Calculated properties

hexagonal CaLa$_4$Si$_3$O$_{13}$ (P6$_3$, hexagonal) by r2SCAN meta-GGA => high-frequency dielectric constant 3.54, ε$_{ionic}$ 13.7, refractive index n 1.88, n$_{max}$ − n$_{min}$ 0.021, optical reflectivity at photon energies below E$_g$ 0.093, electronic dipole polarizability 31.5 Å³ per formula unit; vs experiment: CaLa4Si3O13 (P63/m): refractive index 1.857 (single crystal, in the basal plane, Nd-doped laser crystal)
monoclinic K$_2$Hf$_4$Mo$_3$Si$_3$O$_{24}$ (C2, monoclinic) by r2SCAN meta-GGA => high-frequency dielectric constant 3.10, wavenumber of the softest optical phonon -16 cm^-1, ω$_{max}$(Γ) with LO–TO splitting 1070 cm^-1, maximum principal refractive index n$_{max}$ 1.77, maximum principal value of the hafnium Born effective charge tensor 6.19 e
trigonal KAg$_2$FeV$_2$O$_8$ (P$\bar{3}$, trigonal) by r2SCAN+U and HSE06 => high-frequency dielectric constant 4.40, ε$_{ionic}$ 8.26, refractive index n 2.10, n$_{max}$ − n$_{min}$ 0.027, optical reflectivity at photon energies below E$_g$ 0.125, electronic dipole polarizability 24.0 Å³ per formula unit
trigonal MnPtTeO$_6$ (P$\bar{3}$1c, trigonal) by r2SCAN+U and HSE06 => high-frequency dielectric constant 4.73, ε$_{ionic}$ 5.79, refractive index n 2.17, n$_{max}$ − n$_{min}$ 0.361, optical reflectivity at photon energies below E$_g$ 0.137, electronic dipole polarizability 14.1 Å³ per formula unit
SrLa2SnN4 (Cmcm) by r2SCAN meta-GGA (remark: has imaginary modes) => high-frequency dielectric constant 7.05, refractive index n 2.65, n$_{max}$ − n$_{min}$ 0.108, optical reflectivity at photon energies below E$_g$ 0.205, electronic dipole polarizability 23.3 Å³ per formula unit, highest polar longitudinal optical phonon frequency 718 cm^-1
rhombohedral CaCrTi(PO$_4$)$_3$ (R3c, rhombohedral) by r2SCAN+U and HSE06 => high-frequency dielectric constant 3.10, ε$_{ionic}$ 7.13, refractive index n 1.76, n$_{max}$ − n$_{min}$ 0.023, optical reflectivity at photon energies below E$_g$ 0.076, electronic dipole polarizability 22.4 Å³ per formula unit
CsClO4 (Pnma) by HSE06 hybrid DFT => high-frequency dielectric constant 2.15, refractive index n 1.47, n$_{max}$ − n$_{min}$ 0.005, optical reflectivity at photon energies below E$_g$ 0.036, electronic dipole polarizability 7.68 Å³ per formula unit; vs experiment: refractive index 1.479 (at 589 nm)
YPdTeO6 (P-31c) by r2SCAN and HSE06 => high-frequency dielectric constant 4.50, ε$_{ionic}$ 8.35, refractive index n 2.12, n$_{max}$ − n$_{min}$ 0.313, optical reflectivity at photon energies below E$_g$ 0.129, electronic dipole polarizability 14.8 Å³ per formula unit